DFT results

[HSEsol] C₃H₃BrN₂O₃ (space group P2₁/m, No. 11), (100) in-plane biaxial strain of +1%, no out-of-plane cell relaxation: calculated smallest direct gap = 4.308 eV
[r2SCAN shifted to the HSE06 gap] B₃FO₇Sn₃ (space group Pna2₁, No. 33): refractive index at 589 nm (along a) = 1.86, refractive index at 589 nm (along b) = 1.88, refractive index at 589 nm (along c) = 1.91
[r2SCAN+rVV10] C16H16BrNO (space group P21): volume = 9.6 Å³ per atom
[DFT-HSE06] RhPdO2 (space group R-3m): density of states within about 0.2 eV of the Fermi level = 0.090 states/eV per atom
[DFT-r2SCAN] BIr₂NiSc (space group P4/mmm, No. 123): volume = 13.2 Å³ per atom
[DFT-r2SCAN] La₂O₆RhSr (space group P2₁/c, No. 14): field gradient Vzz (La) = -15.0 ×10²¹ V/m², field gradient's asymmetry (La) = 0.67, quadrupole coupling size (La) = 74.9 MHz, highest NQR line (La) = 15.3 MHz, field gradient Vzz (Sr) = 3.53 ×10²¹ V/m², field gradient's asymmetry (Sr) = 0.79
[mTASK] C₂₀H₁₇N₃O₃ (space group P1, No. 1) (remark: doubtful): mean electron effective mass = 7.72 electron masses
[MACE-MPA-0 (machine-learned potential)] InNbO₂ (space group R3̄m, No. 166): bulk modulus = 116 GPa